First-principles data

| Crystal | Space group | Theory | Result |
|---|---|---|---|
| Ge4SSe2Te | Pm | rev-vdW-DF2 | unit cell volume 193.0 Å³; number of atoms in the cell 8 |
| Au2Nb5 | I4/mmm | DFT-r2SCAN | unit cell volume (14 atoms) 249.8 Å³ |
| Co3Ni3Te8 | R-3m | DFT-r2SCAN | unit cell volume (hexagonal axes) 887.0 Å³; number of formula units Z 3; volume per atom 21.12 Å³ |
| Mo3Ta | R-3m | DFT-PBE | unit cell volume (hexagonal axes, Z = 3) 196.7 Å³; volume per atom 16.39 Å³ |
| Y5N | C2/m | DFT-r2SCAN | unit cell volume 323.4 Å³; number of atoms in the cell 12 |
| Rb5HBr3F | Cm | r2SCAN+SOC | unit cell volume (Z = 2) 696.0 Å³ |
| CrK2CsO3 | Cmcm | PBE+U | unit cell volume 574.3 Å³; number of atoms in the cell 28; volume per atom 20.51 Å³ |
| WLi2S4 | P-42m | vdW-DF-cx | unit cell volume (Z = 1) 188.9 Å³ |
| HfSi5C5Sn | P3m1 | rev-vdW-DF2 | unit cell volume 152.2 Å³; number of formula units Z 1 |
| Ba3CaF8 | Pm-3m | DFT-PBE | unit cell volume 225.8 Å³; number of formula units Z 1 |
| Nb4InC3 | P63/mmc | DFT-PBEsol | unit cell volume (Z = 2) 211.3 Å³; volume per atom 13.20 Å³ |
| In3P2As | P3m1 | PET-OMAD-S (machine-learned potential) | unit cell volume (6 atoms) 158.0 Å³ |
| NbRb3S4 | I-42m | DFT-PBE | unit cell volume (16 atoms) 660.2 Å³; volume per atom 41.26 Å³ |
| HfRaF6 | R-3m | DFT-r2SCAN | unit cell volume (hexagonal axes) 390.0 Å³; number of atoms in the cell 24; volume per atom 16.25 Å³ |
| AgRh7 | Fm-3m | HSE12s | unit cell volume 442.0 Å³; number of atoms in the cell 32 |
| TaVIn | Imma | DFT-r2SCAN | unit cell volume 208.0 Å³; number of atoms in the cell 12 |